Calculated properties

We ran a fit to the RPA's screening (on r2SCAN's bands) on AgMg$_{2}$AlTe$_{4}$ (I$\bar{4}$2m, #121) and found that its inverse screening radius is 1.12 Å⁻¹. We ran a fit to the RPA's screening (on r2SCAN's bands) on LiAlSi (F-43m) and found that its inverse screening radius is 1.17 Å⁻¹. We ran a fit to the RPA's screening (on r2SCAN's bands) on Cs$_{2}$SiAs$_{2}$ (Ibam, #72) and found that its inverse screening radius is 1.11 Å⁻¹.